compound & space group & method & result \\
\hline
VAg$_2$RbCl$_8$ & P$\bar{1}$ & r2SCAN+rVV10 & electron effective mass at 22° from [011] 1.8 m_0; electron effective mass at 18° from [01$\bar{1}$] 14 m_0; conduction-band effective mass 18° off the bc-plane normal 32 m_0 \\
TlCu2MnCl8 & P-1 & r2SCAN+U+rVV10 & electron effective mass at 14° from [1$\bar{1}$0] 1.6 m_0; electron effective mass at 11° from [11$\bar{1}$] 4.5 m_0; electron effective mass at 13° from [111] 24 m_0 \\
RuNaP$_2$O$_7$ & C2 & DFT (r2SCAN) & electron effective mass at 26° from c* 2.8 m_0; electron effective mass along b 3.4 m_0; electron effective mass at 4° from [10$\bar{1}$] 4.6 m_0 \\
LuP5O14 & C2/c & DFT (r2SCAN) & effective mass m$_n$* for electrons 5° away from the c axis 0.59 m_0; electron mass transverse to that direction 0.52 m_0 \\
Re$_2$SCl$_{12}$ & P2$_1$/m & r2SCAN+rVV10 & electron effective mass along b 19 m_0; electron effective mass at 16° from [101] 24 m_0; electron effective mass at 14° from [10$\bar{1}$] 36 m_0 \\
CuBaP & P$\bar{6}$m2 & DFT (r2SCAN) & m$_n$* parallel to the (001) plane 1.1 m_0; m$_e$* along c 2.5 m_0 \\
InB$_5$O$_{10}$H$_2$ & C2 & DFT (r2SCAN) & conduction-band effective mass 26° off the bc-plane normal 1.3 m_0; electron effective mass at 3° from [10$\bar{1}$] 1.4 m_0; electron effective mass along b 1.4 m_0 \\
Sr6N3ClF2 & P-3m1 & DFT (r2SCAN) & m$_n$* parallel to the (001) plane 0.39 m_0; m$_e$* along c 0.62 m_0 \\
HoBiI6 & C2 & r2SCAN+rVV10 & electron effective mass at 4° from [101] 0.58 m_0; electron effective mass along b 2.8 m_0; electron effective mass at 3° from [10$\bar{1}$] 3.1 m_0 \\
NaBeInCl4 & P21/m & r2SCAN+rVV10 & m$_e$* along c 0.76 m_0; electron effective mass along b 1.1 m_0; effective electron mass along a* 1.1 m_0 \\
BaAlBrCl4 & C2/m & r2SCAN+rVV10 & electron effective mass along b 0.44 m_0; electron effective mass at 5° from c* 0.57 m_0; electron effective mass m$_e$* at 5° from a 0.65 m_0 \\
NiFe$_3$V$_2$P$_6$O$_{24}$ & P1 & r2SCAN+U & electron effective mass m$_e$* at 15° from a 9.5 m_0; electron effective mass at 8° from [01$\bar{1}$] 13 m_0; electron effective mass at 10° from [1$\bar{1}$$\bar{1}$] 34 m_0 \\
C10H6N4O5Zn & P-1 & r2SCAN+rVV10 & electron effective mass m$_e$* at 14° from a 6.9 m_0; electron effective mass at 10° from [101] 16 m_0 \\
Cr$_8$FeZn$_3$Se$_{16}$ & R3m & DFT (r2SCAN) & m$_n$* parallel to the (001) plane 1.0 m_0; m$_e$* along c 1.4 m_0 \\
Ca2SnS4 & Pbam & DFT (r2SCAN) & electron effective mass along b 0.28 m_0; m$_e$* along a 0.39 m_0; m$_e$* along c 0.47 m_0 \\
GdNaCs$_2$Sb$_2$ & Ibam & r2SCAN+rVV10 & m$_e$* along c 1.2 m_0; m$_e$* along a 2.0 m_0; electron effective mass along b 10 m_0 \\